DFT results

When tetragonal Al8 Cr4 Er1 (space group I4/mmm) is calculated with r²SCAN, the K_0 is 99 GPa.

When Ti6Ta2Mo (space group P-3) is calculated with r²SCAN, the imaginary part of the dielectric constant due to interband transitions at 0.5 eV is 73, the imaginary part of the dielectric constant due to interband transitions at 0.75 eV is 59, the imaginary part of the dielectric constant due to interband transitions at 1 eV is 57, the imaginary part of the dielectric constant due to interband transitions at 1.25 eV is 49, the imaginary part of the dielectric constant due to interband transitions at 1.5 eV is 43 and the imaginary part of the dielectric constant due to interband transitions at 2 eV is 28.